Computed values

r2SCAN+U gives rhombohedral Sr6InCr(BO3)6 (R-3, #148) an energy above hull of 0.0 meV/atom and a density of 4.52 g/cm³.
r2SCAN gives monoclinic K2NHS2O7 (P21/c, #14) an electrons per atom (filled shells, S 3p) of 1.3, a band centre from the valence band top (filled shells, S 3p) of -5.89 eV, an electrons per atom (filled shells, O 2p) of 4.8 and a band centre from the valence band top (filled shells, O 2p) of -2.74 eV.
r2SCAN predicts that monoclinic Gd2Re2C3 (C2/m, #12) has an electrons per atom (filled shells, Gd 5d) of 2.1, an electrons per atom (filled shells, Gd 4f) of 7.1, a band centre from the Fermi level (filled shells, Gd 4f) of -4.60 eV, an electrons per atom (filled shells, Re 5d) of 5.6, a band centre from the Fermi level (filled shells, Re 5d) of -3.58 eV and an electrons per atom (filled shells, C 2p) of 3.2.
rVV10 gives Pt4S3Se5 (P3m1) (remark: without LO-TO splitting) a highest zone-center phonon frequency of 291 cm⁻¹.
r2SCAN gives cubic La4Ir2F (Fd-3m, #227) a mean Bader charge (La) of 1.26 e, a mean Bader charge (Ir) of -2.04 e and a mean Bader charge (F) of -0.93 e.
r2SCAN gives CuAgGa (P4/nmm) a resistivity times mean free path along worst axis of 11.8 ×10⁻¹⁶ Ω m².
r2SCAN with HSE06 band edges predicts that the La_i defect in monoclinic La4Al2O9 (P21/c, #14) has a transition level above valence band (0/-1) of 5.37 eV and a transition level below conduction band (0/-1) of 0.35 eV.
sX-LDA predicts that NaLiBe2As2 (P-3m1) has a mean electron effective mass of 0.37 electron masses.